formula, space group, theory, result
Eu2LiGe3, Pnnm, r2SCAN meta-GGA, interband ε2 (3 eV) 12; interband ε2 (5 eV) 8.4
SnGa6Mg, Amm2, r2SCAN meta-GGA, interband ε2 (3 eV) 7.1; interband ε2 (5 eV) 1.7
Rh4Ba2Si5, Cmcm, r2SCAN meta-GGA, interband ε2 (3 eV) 15; interband ε2 (5 eV) 7.2
AlCuAg2Te4, I-4, r2SCAN+rVV10, interband ε2 (0.5 eV) 35; interband ε2 (0.75 eV) 22; interband ε2 (1 eV) 9.1; interband ε2 (1.25 eV) 4.4; interband ε2 (1.5 eV) 2.5; interband ε2 (2 eV) 0.86
IrSr2N, P4/mmm, r2SCAN+rVV10, interband ε2 (0.5 eV) 15; interband ε2 (0.75 eV) 14; interband ε2 (1 eV) 11; interband ε2 (1.25 eV) 11; interband ε2 (1.5 eV) 5.8; interband ε2 (2 eV) 8.0
Rh4Y2Ge3, Cmce, r2SCAN meta-GGA, interband ε2 (0.5 eV) 86; interband ε2 (0.75 eV) 43; interband ε2 (1 eV) 32; interband ε2 (1.25 eV) 29; interband ε2 (1.5 eV) 23; interband ε2 (2 eV) 20
Sr2ScAu4Ga3, P-4m2, r2SCAN meta-GGA, interband ε2 (0.5 eV) 72; interband ε2 (0.75 eV) 56; interband ε2 (1 eV) 37; interband ε2 (1.25 eV) 21; interband ε2 (1.5 eV) 25; interband ε2 (2 eV) 15
AlAuLa, P-6m2, r2SCAN meta-GGA, interband ε2 (0.5 eV) 63; interband ε2 (0.75 eV) 43; interband ε2 (1 eV) 32; interband ε2 (1.25 eV) 19; interband ε2 (1.5 eV) 27; interband ε2 (2 eV) 13